DFT-r2SCAN gives Mg9PtAu6 [Pm-3m] a cell volume V of 281.9 Å³ and a number of formula units Z of 1.

r2SCAN+D3(BJ) gives MgCdSc8Zr2 [I4/mmm] a cell volume V of 557.2 Å³ and a number of atoms in the cell of 24.

DFT-r2SCAN gives LaSc3P4 [Cmmm, No. 65] a cell volume V (16 atoms) of 337.9 Å³ and a volume per atom of 21.12 Å³.

PBE+D3(BJ) predicts that InGaSeTe [P3m1, No. 156] has a cell volume V of 236.1 Å³ and a number of formula units Z of 2.

r2SCAN+U predicts that Lu3Ni2TaO9 [P21/c] has a cell volume V (Z = 4) of 673.8 Å³ and a volume per atom of 11.23 Å³.

MS2 gives niobium monoselenide [Pm-3m, No. 221] a cell volume V of 127.1 Å³, a number of formula units Z of 3 and a volume per atom of 21.18 Å³.

DFT-PBEsol predicts that Zn2SnSeS3 [Cm, No. 8] has a cell volume V (14 atoms) of 313.7 Å³ and a volume per atom of 22.40 Å³.

DFT-r2SCAN predicts that copper(II) hexafluorozirconate [I4/mmm, No. 139] has a cell volume V (Z = 2) of 261.0 Å³.

DFT-PBE gives TiBiFe2O6 [R3] a cell volume V (hexagonal axes) of 353.8 Å³ and a number of atoms in the cell of 30.

r2SCAN-L predicts that MgCu2 [Fd-3m] has a cell volume V (24 atoms) of 341.5 Å³.

DFT-r2SCAN predicts that TiFe6Ge6 [P6/mmm, No. 191] has a cell volume V of 176.5 Å³, a number of atoms in the cell of 13 and a volume per atom of 13.58 Å³.

PET-MAD-S 1.6 (machine-learned potential) gives In3Al2P4Sb [R3m, No. 160] a cell volume V (hexagonal axes) of 761.0 Å³ and a number of formula units Z of 3.